Computed values

formula & space group & functional & result \\
\hline
W3MoSe4Te4 & Pmm2 & PET-MAD-S 1.6+D3(BJ) (machine-learned potential) & volume of the unit cell 280.6 Å³; number of atoms in the cell 12 \\
yttrium gallium oxide (Y$_{3}$GaO$_{6}$) & P$\bar{1}$, no. 2 & r²SCAN+U & unit-cell volume (10 atoms) 131.2 Å³ \\
Hg4 Mg2 S2 Se1 Te3 & P1, no. 1 & r²SCAN & unit cell volume 362.2 Å³; number of formula units Z 1 \\
barium manganese antimonide (BaMnSb$_{2}$) & I4/mmm, no. 139 & GGA-PBE & unit-cell volume 506.1 Å³; number of atoms in the cell 16; volume per atom 31.63 Å³ \\
La2UC2 & P-3m1 & r²SCAN+rVV10 & unit-cell volume 109.8 Å³; number of formula units Z 1 \\
La-Ag-Zn compound LaAgZn$_{2}$ & Fm$\bar{3}$m, no. 225 & r²SCAN & unit-cell volume (Z = 4) 330.8 Å³; volume per atom 20.68 Å³ \\
barium aluminum zirconium oxide (BaAl$_{2}$ZrO$_{6}$) & Imm2, no. 44 & rigid-ion Morse (force field) & unit cell volume (20 atoms) 220.7 Å³; volume per atom 11.03 Å³ \\
strontium lanthanum bismuth oxide (Sr$_{2}$LaBiO$_{6}$) & R$\bar{3}$, no. 148 & r²SCAN & unit cell volume (hexagonal axes, 30 atoms) 484.8 Å³; volume per atom 16.16 Å³ \\